Computed values

RaLaZnRuO6 [Cm]
functional: r²SCAN + spin-orbit coupling
magnetic anisotropy energy density: 0.26 MJ/m³
anisotropy energy E_ani: 0.21 meV per magnetic atom

Zn2Sn3O8 [P63mc]
functional: r²SCAN
ordinary index of refraction n_o (E ⊥ c): 2.052
refractive index n_c (E ∥ c): 1.895

SrSbTe2F [P4/nmm]
functional: r²SCAN+rVV10
average Bader volume per Sr atom: 18.0 Å³
average Bader volume per Sb atom: 26.4 Å³
average Bader volume per Te atom: 41.1 Å³
average Bader volume per F atom: 14.4 Å³

Mn6SiGe2 [P-62m]
functional: r²SCAN
net spin moment: 2.0 μB per atom

Sr4PtAs2 [I-42d], temperature: 900, bands: hse06, carriers: electrons, doping: 19
functional: strained cells' stresses (r²SCAN+rVV10)
longitudinal (P-wave) modulus fed into AMSET: 76 GPa

Ge5Te6 [R-3m]
functional: r²SCAN+rVV10
rms vibrational amplitude of germanium in the c direction at 298 K: 0.137 Å
Ge RMS displacement ⊥ c at 298 K: 0.116 Å
rms vibrational amplitude of tellurium in the c direction at 298 K: 0.117 Å
Te RMS displacement ⊥ c at 298 K: 0.098 Å

cubic GaP (110)/zinc-blende AlSb (110)
functional: r²SCAN+rVV10 with HSE06 band edges
valence band offset ΔE_v (positive if lower in AlSb): -0.498 eV
conduction band offset ΔE_c (positive if lower in AlSb): 0.160 eV

a-Se-Ge-S (21 at.% Ge and 14.2 at.% S, balance Se)
functional: a learned potential
mass density ρ_m: 3.681 g cm⁻³
total atom concentration: 31.240 atoms/nm³
average coordination number: 2.424

sapphire (alumina), Cr atom occupying an Al lattice site
functional: HSE
remark: further charges may be stable
emission bandwidth at 300 K for hole capture by a center of charge -1: 0.87 eV

MgHg2Zn2Se5 [I-4m2]
functional: MACE-MPA-0 (machine-learned potential)
lowest zone-center optical phonon frequency (negative if imaginary): 21.99 cm-1

amorphous niobium titanium tungsten silicon oxide (Nb0.44Ti0.38W0.11Si0.07O2.33)
functional: r²SCAN+rVV10
remark: a learned potential made the glass
Born effective charge averaged over Nb atoms: 6.29 e
Born effective charge averaged over O atoms: -2.46 e
Born effective charge averaged over Si atoms: 4.34 e
Born effective charge averaged over Ti atoms: 5.22 e
Born effective charge averaged over W atoms: 6.10 e

La2NiAuC [P4/mmm]
functional: r²SCAN
C11: 159 GPa
C12: 55.9 GPa
C13: 54.1 GPa
C33: 228 GPa
C44: 24.9 GPa
C66: 22.3 GPa